First-principles data

Task: estimate the r2SCAN with independent particles and HSE06's gap result for Mg₃Te₂Se in Cmc2₁.
Answer: Abbe value 13.7, polarization anisotropy of the absorption onset 0.06 eV, ε∞ (IPA) 4.95, maximum theoretical power conversion efficiency (PCE) of a solar absorber layer 500 nm thick 1.6 % and absorption coefficient at 589 nm 0.00 per μm

Task: estimate the r2SCAN with independent particles and HSE06's gap result for Tl4CdNb2O8 in P-4.
Answer: Abbe value 13.7, polarization anisotropy of the absorption onset 0.83 eV, ε∞ (IPA) 3.75, maximum theoretical power conversion efficiency (PCE) of a solar absorber layer 500 nm thick 4.5 % and absorption coefficient at 589 nm 0.00 per μm